Computed values

PET-OMat-S (machine-learned potential) gives orthorhombic TiZr2MoN2 [Amm2, orthorhombic] (remark: without LO-TO splitting) a highest-frequency Γ mode without LO–TO splitting of 589 cm^-1.
r2SCAN+D4 gives C-type Gd2O3 a ΔHf of -3.77 eV per atom. In experiments on it, the formation enthalpy is -433.9 kcal/mol, or -3.763 eV/atom (298 K, combustion calorimetry).
r2SCAN+rVV10 gives monoclinic AuAsF7 [P2_1/c, monoclinic] a valence-band separation Ev1 − Ev2 within the VBM spin channel of 0.00 eV.
DFT-r2SCAN gives orthorhombic YLu7O12 [I2_12_12_1, orthorhombic] a minimum lutetium–oxygen bond distance d_min of 2.19 Å and a minimum yttrium–oxygen bond distance d_min of 2.23 Å.